* monoclinic TiSbTe4 (C2/m): r²SCAN+rVV10 L* value 71, CIELAB a* (+ red, − green) 1, CIELAB b* -6, C* value in CIELAB color space 6